r2SCAN+rVV10 gives amorphous silicon magnesium lanthanum oxynitride (Mg/(Si+Mg+La) = 0.39, La/(Si+Mg+La) = 0.08, N/(N+O) = 0.15) (remark: a learned potential made the glass; this method failed its lab check; its conductivities tend to be low) a vibrational thermal conductivity at 100 K in the Allen–Feldman model of 0.452 W/m·K, a vibrational thermal conductivity at 150 K in the Allen–Feldman model of 0.659 W/m·K, a vibrational thermal conductivity at 200 K in the Allen–Feldman model of 0.805 W/m·K, a vibrational thermal conductivity at 250 K in the Allen–Feldman model of 0.908 W/m·K, a vibrational thermal conductivity at 400 K in the Allen–Feldman model of 1.08 W/m·K and a vibrational thermal conductivity at 500 K in the Allen–Feldman model of 1.14 W/m·K. r2SCAN+rVV10 gives a-Al0.35Ti0.07Te0.58O1.82 (remark: a learned potential made the glass; this method failed its lab check; its conductivities tend to be low) a vibrational thermal conductivity at 100 K in the Allen–Feldman model of 0.302 W/m·K, a vibrational thermal conductivity at 150 K in the Allen–Feldman model of 0.402 W/m·K, a vibrational thermal conductivity at 200 K in the Allen–Feldman model of 0.474 W/m·K, a vibrational thermal conductivity at 250 K in the Allen–Feldman model of 0.528 W/m·K, a vibrational thermal conductivity at 400 K in the Allen–Feldman model of 0.619 W/m·K and a vibrational thermal conductivity at 500 K in the Allen–Feldman model of 0.649 W/m·K. r2SCAN+rVV10 gives amorphous silicon-nitrogen-hydrogen (44 at.% Si, 23 at.% N and 33 at.% H, density 2.417 g/cm³) (remark: a learned potential made the glass; this method failed its lab check; its conductivities tend to be low) a vibrational thermal conductivity at 100 K in the Allen–Feldman model of 0.381 W/m·K, a vibrational thermal conductivity at 150 K in the Allen–Feldman model of 0.534 W/m·K, a vibrational thermal conductivity at 200 K in the Allen–Feldman model of 0.639 W/m·K, a vibrational thermal conductivity at 250 K in the Allen–Feldman model of 0.715 W/m·K, a vibrational thermal conductivity at 400 K in the Allen–Feldman model of 0.843 W/m·K and a vibrational thermal conductivity at 500 K in the Allen–Feldman model of 0.887 W/m·K. r2SCAN+rVV10 predicts that a-S0.5Te0.33Ge0.17 (remark: a learned potential made the glass; this method failed its lab check; its conductivities tend to be low) has a vibrational thermal conductivity at 100 K in the Allen–Feldman model of 0.125 W/m·K, a vibrational thermal conductivity at 150 K in the Allen–Feldman model of 0.134 W/m·K, a vibrational thermal conductivity at 200 K in the Allen–Feldman model of 0.138 W/m·K, a vibrational thermal conductivity at 250 K in the Allen–Feldman model of 0.141 W/m·K, a vibrational thermal conductivity at 400 K in the Allen–Feldman model of 0.144 W/m·K and a vibrational thermal conductivity at 500 K in the Allen–Feldman model of 0.144 W/m·K. r2SCAN+rVV10 gives a-In0.59Hf0.24Si0.17O1.7 (remark: a learned potential made the glass; this method failed its lab check; its conductivities tend to be low) a vibrational thermal conductivity at 600 K in the Allen–Feldman model of 0.781 W/m·K. r2SCAN+rVV10 gives amorphous Hf60Sr35Sc5 oxide (remark: a learned potential made the glass; this method failed its lab check; its conductivities tend to be low) a vibrational thermal conductivity at 100 K in the Allen–Feldman model of 0.378 W/m·K, a vibrational thermal conductivity at 150 K in the Allen–Feldman model of 0.501 W/m·K, a vibrational thermal conductivity at 200 K in the Allen–Feldman model of 0.589 W/m·K, a vibrational thermal conductivity at 250 K in the Allen–Feldman model of 0.651 W/m·K, a vibrational thermal conductivity at 400 K in the Allen–Feldman model of 0.748 W/m·K and a vibrational thermal conductivity at 500 K in the Allen–Feldman model of 0.777 W/m·K. r2SCAN+rVV10 predicts that a-Zr0.61Si0.29Y0.1O1.95 (remark: a learned potential made the glass; this method failed its lab check; its conductivities tend to be low) has a vibrational thermal conductivity at 100 K in the Allen–Feldman model of 0.431 W/m·K, a vibrational thermal conductivity at 150 K in the Allen–Feldman model of 0.597 W/m·K, a vibrational thermal conductivity at 200 K in the Allen–Feldman model of 0.713 W/m·K, a vibrational thermal conductivity at 250 K in the Allen–Feldman model of 0.795 W/m·K, a vibrational thermal conductivity at 400 K in the Allen–Feldman model of 0.928 W/m·K and a vibrational thermal conductivity at 500 K in the Allen–Feldman model of 0.971 W/m·K. r2SCAN+rVV10 predicts that a-Te0.67Ge0.26Se0.07 (remark: a learned potential made the glass; this method failed its lab check; its conductivities tend to be low) has a vibrational thermal conductivity at 100 K in the Allen–Feldman model of 0.120 W/m·K, a vibrational thermal conductivity at 150 K in the Allen–Feldman model of 0.124 W/m·K, a vibrational thermal conductivity at 200 K in the Allen–Feldman model of 0.126 W/m·K, a vibrational thermal conductivity at 250 K in the Allen–Feldman model of 0.127 W/m·K, a vibrational thermal conductivity at 400 K in the Allen–Feldman model of 0.128 W/m·K and a vibrational thermal conductivity at 500 K in the Allen–Feldman model of 0.128 W/m·K.